Simulation summary

We ran DFT (r2SCAN) on AlCaF$_5$ (0 1 1) (P2$_1$/c, no. 14) (F-terminated, with 2 F and Al beneath) and found that its E$_{surf}$ is 0.65 J/m^2.